formula & space group & method & unit cell volume (16 atoms) [Å³] \\
\hline
HfTiAu2 & C2/m & DFT-PBEsol & 283.9 \\